{"formula": "MoPt2Au", "sg": "P4/mmm, #123", "xc": "HSE12s", "cell volume V [Å³]": 62.37, "number of atoms in the cell": 4, "volume per atom [Å³]": 15.59}
{"formula": "GaAlN2", "sg": "P3m1, #156", "xc": "r²SCAN+D4", "cell volume V [Å³]": 43.20, "number of formula units Z": 1}
{"formula": "diarsenic pentoxide (As2O5)", "sg": "Pnma, #62", "xc": "DFT (r2SCAN)", "cell volume V [Å³]": 321.7, "number of atoms in the cell": 28}
{"formula": "Sr3Ga4Ge4", "sg": "C2/m, #12", "xc": "DFT (r2SCAN)", "cell volume V [Å³]": 519.2, "number of atoms in the cell": 22}
{"formula": "LuB6O9(OH)3", "sg": "R3c, #161", "xc": "DFT (r2SCAN)", "cell volume V (hexagonal axes, Z = 6) [Å³]": 1239, "volume per atom [Å³]": 9.390}
{"formula": "BiI2Br", "sg": "Immm", "xc": "r²SCAN+rVV10", "cell volume V (Z = 2) [Å³]": 320.2, "volume per atom [Å³]": 40.02}
{"formula": "Hf4ZrC5", "sg": "I4/mmm, #139", "xc": "DFT (r2SCAN)", "cell volume V [Å³]": 252.2, "number of formula units Z": 2}
{"formula": "Ga5AlN6", "sg": "Cm", "xc": "GFN1-xTB (tight binding)", "cell volume V [Å³]": 308.4, "number of formula units Z": 2}